PBE gives S3 Sb2 in P3̄m1 a magnetic moment of 0.00 μB per formula unit.
EV93 gives La3MnSb5 in P63/mcm a magnetic moment of 3.47 μB per formula unit.
r²SCAN gives As1 Nb1 Ni1 in Pnma a magnetic moment of 0.00 μB per formula unit.
HSE06 gives Ag1 Te8 V4 in F4̄3m a magnetic moment of 7.00 μB per formula unit.
BLYP predicts that CoS2 in Pa-3 has a magnetic moment of 1.00 μB per formula unit.
AM05 gives Na3MnH6 in R-3 (remark: another spin order may be lower) a magnetic moment of 2.0 μB per formula unit.
PBEsol gives CrV2MoO6 in R3 (remark: other calculations of this phase find no net moment) a magnetic moment of 0.65 μB per formula unit.
r²SCAN gives Al1 Dy1 Ga1 O6 Y1 in P1̄ (remark: 4f moments left out) a magnetic moment of 0.00 μB per formula unit.
optB86b-vdW predicts that Mo1 S2 Se2 Ta1 in P6̄m2 has a magnetic moment of 0.00 μB per formula unit.
rev-vdW-DF2 gives Bi3 Co1 Mn1 in Cmmm (remark: another spin order may be lower) a magnetic moment of 3.88 μB per formula unit.
HSEsol gives Co5 Ni1 in Cmmm a magnetic moment of 10.26 μB per formula unit.
r2SCAN+rVV10 predicts that 1T-RhTe2 in P-3m1 has a magnetic moment of 0.00 μB per formula unit.